## W4TaTi (Cmmm)
EAM (force field) results
conventional cell volume (Z = 2): 196.5 Å³

## Am2Al2SiO7 (P21)
r2SCAN meta-GGA results
volume of the unit cell (24 atoms): 326.6 Å³
volume per atom: 13.61 Å³

## Zn3CdTe4 (R3m)
Stillinger-Weber (force field) results
unit cell volume (hexagonal axes): 712.7 Å³
number of formula units Z: 3
volume per atom: 29.70 Å³

## galena (PbS) (Fm-3m)
MACE-MPA-0 (machine-learned potential) results
unit cell volume (8 atoms): 218.1 Å³

## Y3Pd2Zn (P4/mmm)
DFT (PBEsol) results
conventional cell volume (6 atoms): 126.4 Å³

## Sn4S5 (I4/m)
r2SCAN+rVV10 results
unit cell volume (Z = 2): 432.7 Å³

## SnCdCu2S2Se2 (Fmm2)
DFT-LDA results
cell volume V (Z = 4): 697.4 Å³
volume per atom: 21.79 Å³

## TiPb2KBr8 (P-1)
r2SCAN+U+rVV10 results
unit cell volume (12 atoms): 374.0 Å³